Au₈InSn₂ [C2/m] by TM -> conventional cell volume 407.1 Å³, number of formula units Z 2, volume per atom 18.51 Å³
Ti₂BiN [P6₃/mmc] by DFT (r2SCAN) -> volume of the unit cell (Z = 2) 123.0 Å³
Ni₃Co [P6₃/mmc] by PET-OMat-S (machine-learned potential) -> unit cell volume (Z = 2) 86.52 Å³
CrHfC₂ [R3̄m] by SevenNet-0 (machine-learned potential) -> conventional cell volume (hexagonal axes) 125.3 Å³, number of formula units Z 3
LaAu₇Zn₅ [Imm2] by DFT (r2SCAN) -> cell volume (Z = 2) 454.2 Å³
Zr₂TaSbN₄ [P6̄m2] by PW91 -> conventional cell volume 105.7 Å³, number of formula units Z 1
FeNi₆ [I4/mmm] by EAM (force field) -> volume of the conventional unit cell 150.0 Å³, number of formula units Z 2, volume per atom 10.72 Å³
PbSnMgS3 [I4mm] by PET-OMAD-S (machine-learned potential) -> unit cell volume (Z = 2) 273.8 Å³
cubic Laves phase HfNi₂ by DFT (PBEsol) -> volume of the unit cell (24 atoms) 319.2 Å³
CoAuSn₈ [C222] by DFT (r2SCAN) -> unit cell volume (Z = 2) 473.9 Å³
Sc₃MnFe₈ [R3m] by DFT (r2SCAN) -> unit-cell volume (hexagonal axes) 513.4 Å³, number of atoms in the cell 36
ordered Mg₀.₅Hg₀.₂₅Zn₀.₂₅Se [I4̄2m] by DFT (r2SCAN) -> unit cell volume (16 atoms) 417.1 Å³
MgVSiO₄ [Imma] by r²SCAN+U -> cell volume V (56 atoms) 555.5 Å³, volume per atom 9.920 Å³
Al₃NP₂ [Pm] by MACE-MPA-0 (machine-learned potential) -> volume of the conventional unit cell 199.8 Å³, number of formula units Z 2
Li2Fe3F8 [P4332] by r²SCAN+U -> unit cell volume 619.3 Å³, number of formula units Z 4
La2LuAlO6 [R-3] by DFT (PBEsol) -> unit cell volume (hexagonal axes) 381.0 Å³, number of formula units Z 3, volume per atom 12.70 Å³